Computed values

According to LDA, Sc₂Sb₂SeTe₅ (space group Cm) has a conventional cell volume of 587.6 Å³ and a number of atoms in the cell of 20.